DFT results

formula, space group, system, theory, remark, result
amorphous C59H32Si9 at 2.151 g/cm³, -, -, r2SCAN+rVV10, a learned potential made the glass; this method failed its lab check; its conductivities tend to be low, k_AF (T = 100 K) 0.378 W/(m K); k_AF (T = 150 K) 0.603 W/(m K); k_AF (T = 200 K) 0.788 W/(m K); k_AF (T = 250 K) 0.936 W/(m K); k_AF (T = 400 K) 1.22 W/(m K); k_AF (T = 500 K) 1.33 W/(m K)
tellurium dioxide/phosphorene vdW heterojunction, -, -, r2SCAN+rVV10 with HSE06 band edges, this method failed a lab check: barrier for holes, VBO (phosphorene relative to TeO2) 1.238 eV
SrTa3O6 (strontium tantalum oxide), R3m, "substitutional W on the Ta site, substitution level 1/15", OFR2, -, mean density of states in a window of roughly ±0.4 eV centred on E_F 0.387 states/eV per atom
Hg2Cd2ZnTe5 (mercury cadmium zinc telluride), C2, (100) slab, r2SCAN+rVV10, -, surface ionization potential 5.16 eV
NbSnSb (niobium tin antimonide), Fmmm, -, r2SCAN meta-GGA, -, bulk modulus B_0 113 GPa
Cr3FeIr12, P4/mmm, -, r2SCAN meta-GGA, -, magnitude of m_s(Fe) with SOC 3.20 μ_B; magnitude of m_s(Ir) with SOC 0.28 μ_B; net spin moment with SOC 0.63 μB per formula unit
Ca-Mg-Pd compound Ca2MgPd2, Immm, +1.6% biaxial strain parallel to (001), GGA-PBEsol, without LO-TO splitting, maximum zone-center phonon frequency (no LO-TO splitting) 268 cm-1
CaMnB4 (calcium manganese boride), Pbam, -, r2SCAN meta-GGA, -, "number of electrons in occupied 3d states per Mn atom 5.6; manganese 3d band centre (filled states only, Fermi level at zero) -3.10 eV; number of electrons in occupied 2p states per B atom 2.7; boron 2p band centre (filled states only, Fermi level at zero) -4.27 eV"
Ti5O9 (titanium oxide), P1, -, r2SCAN+U and HSE06, signs depend on the cell's orientation, piezoelectric constant e31 -0.40 C m⁻²; piezoelectric constant e32 -0.28 C m⁻²; piezoelectric constant e33 -0.64 C m⁻²; piezoelectric constant e34 -0.10 C m⁻²; piezoelectric constant e35 -0.16 C m⁻²; piezoelectric constant e36 0.08 C m⁻²
In2AlGaSe6 (indium aluminum gallium selenide), P1, -, HSE06 hybrid DFT, -, average bond length from Ga to its 4 closest atoms 2.431 angstrom
SrPdF6 (strontium palladium fluoride), R-3, -, r2SCAN meta-GGA, -, "softest optical mode frequency at q = 0 (negative if unstable) 99.26 cm-1; ε_∞ (isotropic average) 2.526; n_avg (long-wavelength limit, mean over directions) 1.589; extraordinary minus ordinary refractive index 0.024"
Sc2As (scandium arsenide), P-62m, -, MS-PBEl, -, mean density of states in a window of roughly ±0.2 eV centred on E_F 1.114 states/eV per atom
CeCd2MnO6 (cerium cadmium manganese oxide), P21/c, -, r2SCAN+U, -, cell volume per atom 12.2 A^3/atom
Ba4AsPO, Cmcm, -, HSE06 + SOC, -, undoped Seebeck coefficient at 600 K -347 μV K⁻¹; undoped Seebeck coefficient at 900 K -332 μV K⁻¹
Mn-Co compound Mn4Co3, R-3, -, r2SCAN meta-GGA, -, magnetisation μ_0M 1.83 T; degree of spin polarisation at the Fermi energy 85 %
tetragonal zinc gallium telluride (100)/cubic germanium telluride (100), -, -, r2SCAN+rVV10, -, work of separation 0.30 J/m²; shortest interatomic distance across the interface 2.67 angstrom; interface dipole 0.95 eV